DFT results

According to GGA-PBEsol, monoclinic ordered CoGe0.5Si0.5 (P21, monoclinic) has a unit-cell volume of 90.17 Å³ and a number of atoms in the cell of 8.

According to HSE, GdMn3V4O12 (Im-3) has a unit-cell volume (40 atoms) of 409.2 Å³.

According to r²SCAN, tetragonal Cu2ZnGaS4 (I-42m, tetragonal) has a unit-cell volume (16 atoms) of 296.3 Å³ and a volume per atom of 18.52 Å³.

At the MACE-MPA-0 (machine-learned potential) level, tetragonal NbRu2Al (P4/mmm, tetragonal) shows a unit-cell volume (4 atoms) of 59.78 Å³.

According to HSE, tetragonal RbTlAu2S4 (P4/mnc, tetragonal) has a unit-cell volume of 424.6 Å³ and a number of atoms in the cell of 16.

At the r2SCAN+rVV10 level, monoclinic RbAuZrS3 (P21/m, monoclinic) shows a unit-cell volume (Z = 2) of 292.9 Å³.

According to LDA, tetragonal Pb4As2O (I4/mmm, tetragonal) has a unit-cell volume of 352.1 Å³, a number of formula units Z of 2 and a volume per atom of 25.15 Å³.

At the r2SCAN+U level, Ca2CoAlO5 (Ima2) shows a unit-cell volume (36 atoms) of 419.4 Å³.

At the r²SCAN level, CaLaGeSn (C2) shows a unit-cell volume (Z = 2) of 229.2 Å³.

According to r²SCAN, hexagonal PdAg (P-6m2, hexagonal) has a unit-cell volume of 31.97 Å³ and a number of atoms in the cell of 2.

At the PET-OMat-S (machine-learned potential) level, orthorhombic Mn4NiZn5 (Cmmm, orthorhombic) shows a unit-cell volume (Z = 2) of 265.8 Å³.

According to PET-OMat-S (machine-learned potential), orthorhombic Ca2Cu (Pnma, orthorhombic) has a unit-cell volume of 361.4 Å³, a number of atoms in the cell of 12 and a volume per atom of 30.12 Å³.

According to r2SCAN+rVV10, triclinic CuHgCd2AlTe5 (P1, triclinic) has a unit-cell volume of 313.4 Å³ and a number of atoms in the cell of 10.

At the GGA-PBE level, cubic LiCd3 (Pm-3m, cubic) shows a unit-cell volume of 80.21 Å³ and a number of atoms in the cell of 4.

At the r²SCAN level, cubic TiAgAuZn (F-43m, cubic) shows a unit-cell volume of 257.1 Å³, a number of formula units Z of 4 and a volume per atom of 16.07 Å³.

According to GGA-PBEsol, rock-salt MgSe (Fm-3m) has a unit-cell volume (8 atoms) of 161.8 Å³.